Computed values

PBE run on La3AgSnS7 (space group P63) finished: conventional cell volume (Z = 2) = 577.7 Å³, volume per atom = 24.07 Å³
r2SCAN run on CaSnSiO5 (space group C2/c) finished: volume of the unit cell = 392.0 Å³, number of formula units Z = 4